Computed values

Task: estimate the dielectric-dependent PBE0 result for an a-Al$_{0.8}$Sc$_{0.2}$O$_{1.5}$/WSe$_2$ monolayer stack (remark: a learned potential made the glass; this method failed its lab check).
Answer: calculated insulator band gap 6.981 eV

Task: estimate the dielectric-dependent PBE0 result for amorphous Si0.8Hf0.2O2 on InAs (remark: a learned potential made the glass; this method failed its lab check).
Answer: calculated insulator band gap 8.956 eV